First-principles data

DFT (r2SCAN) run on platinum in R-3m, (0001)-plane biaxial strain: -1% finished: calculated E_gap = 0.00 eV [experiment: unstrained Pt (phase not stated): band gap = 0 eV (a metal, no gap)]